Computed values

a learned potential, harmonic, on a structure that the potential relaxed and DFT didn't run on La4CeGd4Cu4ZrTi2O24 (space group P-1) finished: frequency of the softest zone-centre optic mode with a machine-learning interatomic potential (negative when imaginary) = -172 cm-1, MLIP highest zone-center phonon frequency without the non-analytical correction = 795 cm-1, lowest phonon frequency at cell-doubling wavevectors from a machine-learning potential (negative if imaginary) = -172 cm-1, most negative phonon frequency (MLIP, 0 if no imaginary modes) = -172 cm-1, upper limit of the phonon spectrum predicted by an ML potential = 809 cm-1